Simulation summary

Na$_{2}$CdO$_{2}$ in C2/c, #15 | GGA-PBEsol | conventional cell volume (Z = 4) 299.6 Å³
L12 MnNi3 in Pm-3m | optB88-vdW | conventional cell volume 44.93 Å³ | number of atoms in the cell 4 | volume per atom 11.23 Å³
W$_{3}$Re$_{2}$O$_{16}$ in C2, #5 | r²SCAN+U+rVV10 | conventional cell volume (42 atoms) 595.1 Å³ | volume per atom 14.17 Å³
Cu$_{3}$TaSe$_{3}$S in R3m, #160 | PET-OMAD-S (machine-learned potential) | conventional cell volume (hexagonal axes, 24 atoms) 513.7 Å³
Ca8RhPd2 in Cm | r²SCAN | conventional cell volume (22 atoms) 672.3 Å³
In$_{3}$PbAl$_{8}$ in P$\bar{3}$m1, #164 | DFT-LDA | conventional cell volume (12 atoms) 235.1 Å³ | volume per atom 19.59 Å³
Ba$_{2}$YInSe$_{5}$ in Cmc2$_{1}$, #36 | BLYP | conventional cell volume (Z = 4) 1188 Å³
TaAg$_{3}$ in P$\bar{6}$m2, #187 | HSE | conventional cell volume 70.80 Å³ | number of formula units Z 1
Hf$_{2}$ZrSiSe$_{8}$ in P$\bar{4}$2m, #111 | r²SCAN | conventional cell volume (12 atoms) 272.3 Å³ | volume per atom 22.69 Å³
Ge$_{2}$SiN$_{4}$ in I$\bar{4}$2d, #122 | GGA-PBEsol | conventional cell volume 300.1 Å³ | number of atoms in the cell 28
YRuGa$_{2}$ in P2$_{1}$/m, #11 | r²SCAN | conventional cell volume (Z = 2) 144.2 Å³
BaCoO$_{2}$ in Cmcm, #63 | r²SCAN | conventional cell volume (16 atoms) 250.7 Å³
K$_{3}$HgI$_{5}$ in Cmc2$_{1}$, #36 | r²SCAN+rVV10 | conventional cell volume (Z = 4) 1612 Å³
beta-Ti3Au in Pm-3n | PET-OMat-S (machine-learned potential) | conventional cell volume (Z = 2) 133.2 Å³
Ag$_{2}$Ga$_{4}$As$_{2}$Se$_{3}$S in C2, #5 | PET-OMat-S (machine-learned potential) | conventional cell volume 590.4 Å³ | number of atoms in the cell 24 | volume per atom 24.60 Å³
BaCdC$_{2}$O$_{6}$ in R$\bar{3}$m, #166 | GGA-PBEsol | conventional cell volume (hexagonal axes) 406.1 Å³ | number of formula units Z 3
Nb$_{4}$AlSiC$_{2}$ in P$\bar{6}$m2, #187 | GGA-PBEsol | conventional cell volume (8 atoms) 111.9 Å³
TlInSb2 in I-42d | r²SCAN+rVV10 | conventional cell volume (16 atoms) 571.0 Å³ | volume per atom 35.69 Å³
CdAs$_{2}$ in I4$_{1}$22, #98 | GGA-PBEsol | conventional cell volume 296.0 Å³ | number of atoms in the cell 12
CsCdI$_{2}$Br in Fmmm, #69 | PBE+SOC | conventional cell volume (40 atoms) 1629 Å³
WAg in Pm$\bar{3}$m, #221 | GGA-PBEsol | conventional cell volume (2 atoms) 32.03 Å³ | volume per atom 16.02 Å³
PbMgMn2O6 in R-3 | r²SCAN+rVV10 | conventional cell volume (hexagonal axes) 727.8 Å³ | number of atoms in the cell 60
NaCaPt$_{4}$ in F$\bar{4}$3m, #216 | r²SCAN | conventional cell volume (Z = 4) 435.1 Å³
Ca2MgPd2 in C2/m | HSE | conventional cell volume (Z = 2) 230.6 Å³